DFT results

Task: estimate the r2SCAN+rVV10 result for Au1 Bi6 Rh1 [R-3].
Answer: real part of the dielectric constant at a wavelength of 633 nm -15 and imaginary part of the relative permittivity at 633 nm 24